Simulation summary

| Crystal | Space group | Method | Remark | Result |
|---|---|---|---|---|
| AgAuIn2O4 | P-6m2 | r2SCAN+SOC | The undoped crystal's own electrons and holes change the coefficient by 10 μV/K or more up to 10²⁰ per cm³ at 300 K, up to 10²¹ at 600 K and up to 10²¹ at 900 K, and the second set's often at heavier doping and lower temperature too. Those values hang on the overlap, and on giving electrons and holes the same relaxation time. r2SCAN can close a real gap. HSE06 gives these bands a gap of 0.59 eV | undoped conductivity over relaxation time (300 K) 6.4 ×10¹⁸ per Ω m s; undoped conductivity over relaxation time (600 K) 10 ×10¹⁸ per Ω m s; undoped conductivity over relaxation time (900 K) 15 ×10¹⁸ per Ω m s |
| BaAu2GeSeS3 | P1 | r2SCAN+SOC | The undoped crystal's own electrons and holes change the coefficient by 10 μV/K or more up to 10¹⁸ per cm³ at 900 K, and the second set's often at heavier doping and lower temperature too. Those values hang on the gap, and on giving electrons and holes the same relaxation time. r2SCAN usually makes a gap too narrow. HSE06 gives these bands a gap of 1.44 eV | undoped conductivity over relaxation time (600 K) 0.00027 ×10¹⁸ per Ω m s; undoped conductivity over relaxation time (900 K) 0.012 ×10¹⁸ per Ω m s |